We ran r2SCAN on melt-quenched amorphous Co$_{91}$Ta$_{5}$Zr$_{4}$ (at.%) (remark: a learned potential made the glass; some cells are partly ordered) and found that its vibrational entropy at 300 K is 3.73 k_B per atom and its vibrational zero-point energy is 34.9 meV per atom.